Simulation summary

Al8ZrSc3 (P3m1) by r²SCAN -> color coordinate L* 80, a* coordinate in CIELAB color space 1, b* value 2, C* value in CIELAB color space 3
Rh2BaSi9 (C2/c) by r²SCAN -> bulk modulus B0 119 GPa
FeMnZr2 (P4/mmm) by r²SCAN -> magnitude of the Mn quadrupole coupling constant 0.743 MHz, max. NQR freq. (Mn) 0.223 MHz, EFG tensor eigenvalue Vzz for Fe -1.35 ×10²¹ V/m², Fe quadrupolar asymmetry parameter ηQ 0.00
HfSc3C2Se2 (P3m1) by r²SCAN -> formation enthalpy -1.4 eV atom⁻¹
CaLaFeO4 (P4/nmm) by r2SCAN+U -> crystal density 5.41 g/cm3, formation energy ΔEcp relative to the most competing phases 60 meV/atom
Rh4FeZrMg2 (P4/mmm) by PBEsol+DMFT -> long-time d-shell moment in the paramagnet (maximum over sites) 2.975 μB, instantaneous d-shell moment (maximum over sites) 3.098 μB
Rh5NpCaP2 (P4/mmm) by r²SCAN -> Drude plasma frequency 3.16 eV, root-mean-square Fermi velocity 3.91 ×10⁵ m/s, ρ0 × λ 20.9 ×10⁻¹⁶ Ω m², ωp,min 2.82 eV, largest principal plasma frequency 3.32 eV, ρλ product along the best axis 19.3 ×10⁻¹⁶ Ω m²
amorphous Si0.47Zn0.36Al0.17O1.555 by r2SCAN+rVV10 (remark: a learned potential made the glass) -> mass per unit volume 3.281 g/cm3, Young's modulus 75.204 GPa, average cation coordination number 4.124, average bond length d_avg 1.785 Å, formation energy per atom (E_form) -2.592 eV atom⁻¹
AgInGa4Te8 (C2) by r2SCAN+rVV10 and r2SCAN -> hole Fröhlich coupling constant 0.397, polaronic binding energy of a hole 8.0 meV, mean longitudinal optical phonon energy 20 meV
TiIn2O5 (Pnma), Al substituting for Ti by r2SCAN with HSE06 band edges (remark: further charges may be stable) -> ZPL of the conduction-band-to-defect transition (initial charge state 0) 2.48 eV, dFC (electron capture, initial charge state 0) 1.09 eV, mean phonon energy ħω for electron capture at q = 0 54 meV, lower-bound estimate of the Huang–Rhys parameter S for electron trapping in charge state 0 20.3, classical barrier for nonradiative electron capture in the 0 charge state 0.44 eV, PL band maximum ħω_max for radiative capture of a CBM electron in charge state 0 1.39 eV
AlLa9Ge3S21 (R3) by r²SCAN -> stiffness matrix element C11 102 GPa, stiffness matrix element C12 41.4 GPa, stiffness matrix element C13 48.2 GPa, stiffness matrix element C33 89.2 GPa, stiffness matrix element C44 37.3 GPa, stiffness matrix element C14 0.1 GPa
NiY (P63/mmc) by rev-vdW-DF2 (remark: doubtful: it includes the strain energy of another functional's geometry) -> formation enthalpy -0.4 eV atom⁻¹
PdAuZrMg (F-43m) by PET-OMat-S (machine-learned potential) -> formation enthalpy -0.7 eV atom⁻¹
NdNbO4 (22-1) (C2/c)/La2SiO5 (100) (P21/c) by r2SCAN+rVV10 -> work of separation per unit area 1.70 J m-2, shortest interatomic distance across the interface 2.35 Å, interface dipole barrier 2.06 eV
Cu3GeO10P2 (P21/m) by r²SCAN -> percentage change in lattice constant a for a volume change of 1% 0.40, percent change in lattice parameter b per 1% change in volume 0.23, % change in c per 1% change in cell volume 0.50
Al2Ga4Sb3P3 (P3m1) by r²SCAN -> lowest ω_opt(Γ) (< 0 if imaginary) 36.19 cm^-1, mean κ_lat (T = 300 K) 17.96 W/mK, in-plane (⊥ c) lattice thermal conductivity at 300 K 21.58 W/mK, κl,avg (300 K, no isotope scattering) 18.34 W/mK
SiO2 (001) (P41212)/Ba3GeO (010) (Pnma) by r2SCAN+rVV10 -> shortest interatomic distance across the interface 1.58 Å
PdIrSr2O6 (P-1), neutral Sr vacancy, relative to the pure elements, supercell of 30 atoms by PBEsol (remark: doubtful) -> energy of formation 6.9 eV
Bi7IrP8O32 (P1) by HSE06 -> calculated energy band gap 3.6 eV
orthorhombic Y2TiO5 (Pnma), F on O's site, site 4c at 0.49 0.25 0.11 by r2SCAN with HSE06 band edges (remark: further charges may be stable) -> ZPL (h⁺ capture at q = 0) 4.31 eV, lattice relaxation energy for hole capture by the 0 charge state 0.94 eV, mean phonon energy ħω for hole capture at q = 0 78 meV, lower limit of the Huang-Rhys parameter for hole capture at q = 0 12.2, classical energy barrier for hole capture by multiphonon emission at charge 0 3.00 eV, emission peak energy for radiative hole capture in charge state 0 3.37 eV
PaKAs2 (R-3m), T = 300 K by r2SCAN+rVV10 -> phonon frequency below which 50% of the heat is carried 63 cm^-1, phonon frequency below which 90% of the heat is carried 104 cm^-1
Cr4MoC4N (P321) by r²SCAN -> average volume per atom 9 Å3/atom
Y2Mo2O7 (I41/a) by PBEsol+U -> ε(0) 29
AmRb2P4O12 (I-4) by r²SCAN -> E(VB) − E(VB−1) in the spin channel of the valence-band maximum 0.04 eV
GaZrMoO6 (P42nm) by r2SCAN+U and HSE06 -> maximum TSM electromechanical coupling k² 5.7 %, thin-film piezo coefficient e31f (max.) 3.63 C/m², energy-harvesting figure of merit FOM_max 12.9 GPa
ZnS (001) contacted by Sc by r²SCAN -> interfacial energy σ -3.06 J m-2
Al5RhNiSr (Imm2) by r²SCAN -> ħω_p (intraband, unscreened) 4.67 eV, minimum unscreened plasma energy over polarizations 3.79 eV, first (lowest) plasmon energy 14.67 eV, negative of the ratio of the real to the imaginary part of the permittivity at 633 nm 0.41, solar absorptance αs (opaque) 38 %, light transmittance τv of a 10 nm layer 33 %
AlB2N3 (Imm2), (010) plane strained biaxially by -1% by PBEsol -> calculated smallest direct gap 2.997 eV
IrLaCaO6 (P-31c) by r²SCAN -> DOS at EF 0.49 per eV per atom
TaAg3S4 (P-43m) by HSE06 -> calculated energy band gap 2.8 eV
amorphous Ge0.21As0.48Se0.31 by r²SCAN (remark: a learned potential made the glass) -> ε(0) 12.434
YPr2Cs3Se6 (C2/m) by r2SCAN+rVV10 -> Y–Se nearest-neighbor distance 2.90 Å, Pr–Se nearest-neighbor distance 2.99 Å, Cs–Se nearest-neighbor distance 3.56 Å